First-principles data

Fe₃Al₂Sn₄ (#63) / DFT-r2SCAN / magnetic moment 0.00 μB/formula unit
MnFeNi2 (Pmmm) / DFT-PBEsol / magnetic moment 0.00 μB/formula unit
Mg₇Cd₂₄ZnTe₃₂ (#42) / HSEsol / magnetic moment 0.00 μB/formula unit
RuNb₂O₅ (#2) / DFT-r2SCAN (remark: the magnetic order is undecided) / magnetic moment 0.01 μB/formula unit
LaBi₂Te₂I₅ (#6) / HSE06+D3 / magnetic moment 0.00 μB/formula unit
CrAs₂ (#58) / OFR2 (remark: not the ground state) / magnetic moment 2.00 μB/formula unit
ζ-V2O5 (C2/m) / DFT-r2SCAN / magnetic moment 0.00 μB/formula unit
CsLiCa₂Re₂O₁₀ (#4) / DFT-r2SCAN / magnetic moment 0.00 μB/formula unit
wurtzite BeO (P63mc) / HSEsol / magnetic moment 0.00 μB/formula unit
Lu₂SnTe₄ (#13) / r2SCAN+rVV10 / magnetic moment 0.00 μB/formula unit
RbGd₂CuS₄ (#63) / DFT-r2SCAN / magnetic moment 0.00 μB/formula unit
Ruddlesden–Popper Sr₃Fe₂O₅F₂ / DFT-HSE06 / magnetic moment 0.00 μB/formula unit
MgTi₂O₅ (#36) / DFT-r2SCAN / magnetic moment 0.00 μB/formula unit
Mg₄Rh₂Te₇ (#194) / DFT-r2SCAN / magnetic moment 0.00 μB/formula unit
RbNaMn₂P₂ (#129) / r2SCAN+rVV10 / magnetic moment 0.00 μB/formula unit
LuHfAu₄ (#123) / DFT-r2SCAN / magnetic moment 0.00 μB/formula unit
BaVO2H (P4/mmm) / DFT-PBEsol (remark: other calculations of this phase find no net moment) / magnetic moment 1.85 μB/formula unit
La₂NiSiO₆ (#2) / HSEsol (remark: another spin order may be lower) / magnetic moment 2.0 μB/formula unit
Cu₂ScIrS₄ (#6) / DFT-r2SCAN / magnetic moment 0.00 μB/formula unit
EuSeO3 (P-1) / DFT-HSE06 / magnetic moment 7.0 μB/formula unit
TaMoCo₃Cu (#160) / r2SCAN+rVV10 (remark: another spin order may be lower) / magnetic moment 6.53 μB/formula unit
NiCoSnO₅ (#9) / r2SCAN+U+rVV10 (remark: the magnetic order is undecided) / magnetic moment 0.00 μB/formula unit
RbCrTe₂O₈ (#150) / DFT-r2SCAN / magnetic moment 0.00 μB/formula unit
BeB₁₂H₁₂ (#140) / DFT-r2SCAN / magnetic moment 0.00 μB/formula unit
CaYbSi (#216) / r2SCAN+rVV10 (remark: the magnetic order is undecided) / magnetic moment 0.11 μB/formula unit
K₂BiIO₆ (#148) / DFT-PBE / magnetic moment 0.00 μB/formula unit
Ni₃W (#221) / DFT-r2SCAN (remark: another spin order may be lower) / magnetic moment 1.97 μB/formula unit
NbFeSe2 (P21/c) / rVV10 (remark: other calculations of this phase find no net moment) / magnetic moment 1.80 μB/formula unit
Fe₆Ni₂Pt (#12) / DFT-r2SCAN / magnetic moment 18.91 μB/formula unit
CsBaNbO₄ (#63) / DFT-PBE / magnetic moment 0.00 μB/formula unit
Cs₃ZnBr₅ (#140) / DFT-r2SCAN / magnetic moment 0.00 μB/formula unit
Fe6O (P-31m) / DFT-r2SCAN (remark: another spin order may be lower) / magnetic moment 17.38 μB/formula unit